First-principles data

V2Ni6Rh in C2/m | r²SCAN | cell volume V: 202.1 Å³ | number of atoms in the cell: 18 | volume per atom: 11.23 Å³
β-silver mercury iodide | r²SCAN+rVV10 | conventional cell volume: 508.6 Å³ | number of formula units Z: 2
NaPdTl2F6 in I4/mmm | SOGGA | conventional cell volume (Z = 2): 309.3 Å³
La₂Pt₄ZnGe₃ (lanthanum platinum zinc germanide) in P4̄m2 | r²SCAN | unit-cell volume (10 atoms): 193.8 Å³
MnFeCoSn in Pmmm | r²SCAN (remark: doubtful) | cell volume V (4 atoms): 57.13 Å³
Hf4InAl in P-6m2 | GGA-PBEsol | unit-cell volume (6 atoms): 121.1 Å³ | volume per atom: 20.18 Å³
Pt₃S₂Se₄ in Cm | PBE+D3(BJ) | volume of the conventional unit cell: 340.3 Å³ | number of formula units Z: 2
YScIr in Pnma | MACE-MPA-0 (machine-learned potential) (remark: doubtful: it relaxed to a cell whose proportions differ from the given one's by over 8%) | unit cell volume: 265.9 Å³ | number of formula units Z: 4